DFT-r2SCAN predicts that In1 O1 W1 (space group P-3, no. 147) has a cell volume of 1268 Å³ and a number of atoms in the cell of 72.
r2SCAN+rVV10 predicts that Cd3 Hg2 Se5 (space group Cmc2_1, no. 36) has a volume of the unit cell of 1146 Å³ and a number of formula units Z of 4.
GAM predicts that Hf4PdZn (space group Cmmm) has a unit cell volume of 240.4 Å³ and a number of formula units Z of 2.
DFT-r2SCAN gives Mo1 Nb3 W2 (space group P2/m, no. 10) a unit-cell volume of 100.6 Å³ and a number of atoms in the cell of 6.
rMS-RPBEl predicts that Al1 Sb1 (space group P6_3/mmc, no. 194) has a volume of the unit cell of 94.06 Å³ and a number of formula units Z of 2.
DFT-r2SCAN gives Rh1 W1 (space group Pmma, no. 51) a unit-cell volume of 58.48 Å³, a number of atoms in the cell of 4 and a volume per atom of 14.62 Å³.
DFT-HSE06 gives Mn2 Se4 Sn1 (space group P2/m, no. 10) a volume of the unit cell (Z = 1) of 164.1 Å³ and a volume per atom of 23.44 Å³.
PET-OMat-S (machine-learned potential) gives As2 Ta1 (space group P6_222, no. 180) a cell volume of 153.3 Å³ and a number of formula units Z of 3.
DFT-PBEsol gives hcp Au (space group P63/mmc) a unit cell volume (2 atoms) of 34.63 Å³.
r2SCAN+SOC predicts that Mg1 Pd3 (space group R-3m, no. 166) has a volume of the unit cell (hexagonal axes) of 182.2 Å³ and a number of atoms in the cell of 12.
PET-OMat-S+D3(BJ) (machine-learned potential) predicts that Ga4 S1 Se1 Te2 (space group P3m1, no. 156) has a volume of the unit cell of 211.6 Å³, a number of formula units Z of 1 and a volume per atom of 26.45 Å³.
DFT-r2SCAN gives In5 Sb3 Sn1 Te1 (space group P1, no. 1) a unit-cell volume of 357.7 Å³, a number of atoms in the cell of 10 and a volume per atom of 35.77 Å³.
DFT-PBEsol predicts that Cd2 Hg1 Se3 (space group P3m1, no. 156) has a cell volume (Z = 1) of 171.3 Å³.
DFT-r2SCAN gives Hf1 Ir2 Sb2 Zr1 (space group P-42m, no. 111) a conventional cell volume (12 atoms) of 258.3 Å³ and a volume per atom of 21.52 Å³.
r2SCAN+rVV10 gives C4H6N6Se3 (space group C2/c, no. 15) a unit cell volume (Z = 4) of 938.4 Å³.
rev-vdW-DF2 gives Fe1 Mn1 Se2 (space group P-4m2, no. 115) a unit cell volume (Z = 1) of 72.41 Å³ and a volume per atom of 18.10 Å³.